Calculated properties

## MnRb2I4 in I4/mmm, tetragonal
MACE-MPA-0 (machine-learned potential) results
unit cell volume (Z = 2): 630.4 Å³